[HSE] monoclinic As2CaO8Ti (C2/m, #12): mean distance from the As site to its 4 nearest neighbours = 1.689 Å